DFT results

- Zr3TiSb2As2 in P3m1: r2SCAN ΔHf -1.1 eV/atom
- GaIn2BP4 in Pmm2: PET-OMAD-S (machine-learned potential) ΔHf -0.1 eV/atom
- Ta2In2C in R-3m: AM05 (remark: doubtful: it includes the strain energy of another functional's geometry) ΔHf -0.3 eV/atom
- ZnCaPH in R-3m: r2SCAN ΔHf -0.8 eV/atom
- Ga2Rh3Mo in P4/mmm: r2SCAN ΔHf -0.5 eV/atom
- PdCaO3 in P63mc: SevenNet-0 (machine-learned potential) ΔHf -1.3 eV/atom
- VWSi2 in P4mm: PBEsol ΔHf -0.4 eV/atom
- EuSe2 in I4/mcm: r2SCAN+D3 ΔHf -1.6 eV/atom